r2SCAN with HSE06 band edges predicts that the point defect V_O in As₂H₄NO₇Sc in P2₁/c (site 4e at 0.01 0.52 0.27, in equilibrium with the phases into which the crystal would decompose) (remark: further charges may be stable; The perfect crystal gains by a distortion that a defect or a carrier set off in another calculation, so it is probably unstable at 0 K, and these numbers are for the undistorted form) has a defect formation energy ΔH_D,q (q = +2, E_F = E_V) of -3.84 eV, a defect formation energy ΔH_D,q (q = +1, E_F = E_V) of -0.96 eV and a defect formation energy ΔH_D,q (q = 0, E_F = E_V) of 0.56 eV.
r2SCAN with HSE06 band edges gives the point defect B_C in C₃Mg₂ in C2/m (site 2a at 0 0 0, in the growth that favours it most) (remark: further charges may be stable) a defect formation energy ΔH_D,q (q = -1, E_F = E_V) of 1.37 eV.
r2SCAN with HSE06 band edges gives Al on Si's site in rhombohedral Ca3SiO5 in R3m (site 3a at 0 0 0.66, in the growth that favours it most) (remark: further charges may be stable; The perfect crystal gains by a distortion that a defect or a carrier set off in another calculation, so it is probably unstable at 0 K, and these numbers are for the undistorted form) a defect formation energy ΔH_D,q (q = -1, E_F = E_V) of 1.87 eV.
r2SCAN with HSE06 band edges predicts that the point defect Cl_O in ordered Mg₀.₂₅Cd₀.₇₅O in P-43m (in the growth that favours it most) (remark: further charges may be stable) has a defect formation energy ΔH_D,q (q = +1, E_F = E_V) of -1.57 eV.
r2SCAN with HSE06 band edges predicts that the point defect V_Ca in pseudowollastonite (CaO₃Si) in C2/c (site 4a at 0 0 0, in the growth that favours it most) (remark: further charges may be stable) has a defect formation energy ΔH_D,q (q = +2, E_F = E_V) of 5.72 eV, a defect formation energy ΔH_D,q (q = -1, E_F = E_V) of 5.95 eV and a defect formation energy ΔH_D,q (q = -2, E_F = E_V) of 8.19 eV.
r2SCAN with HSE06 band edges predicts that Li on Zn's site in wurtsalt ZnZrN2 in P3m1 (in equilibrium with the phases into which the crystal would decompose) has a defect formation energy ΔH_D,q (q = 0, E_F = E_V) of 2.29 eV and a defect formation energy ΔH_D,q (q = -1, E_F = E_V) of 2.30 eV.
r2SCAN with HSE06 band edges predicts that the point defect S_Cl in BaClO₂Sb in Cmcm (in the growth that favours it most) has a defect formation energy ΔH_D,q (q = +1, E_F = E_V) of -0.07 eV, a defect formation energy ΔH_D,q (q = 0, E_F = E_V) of 0.92 eV and a defect formation energy ΔH_D,q (q = -1, E_F = E_V) of 2.17 eV.
r2SCAN with HSE06 band edges predicts that the point defect V_P in Cd₂P₄SiSn in I-4 (in the growth that favours it most) has a defect formation energy ΔH_D,q (q = +3, E_F = E_V) of 1.08 eV, a defect formation energy ΔH_D,q (q = +2, E_F = E_V) of 0.99 eV, a defect formation energy ΔH_D,q (q = +1, E_F = E_V) of 0.92 eV, a defect formation energy ΔH_D,q (q = 0, E_F = E_V) of 1.88 eV, a defect formation energy ΔH_D,q (q = -1, E_F = E_V) of 3.08 eV and a defect formation energy ΔH_D,q (q = -2, E_F = E_V) of 5.12 eV.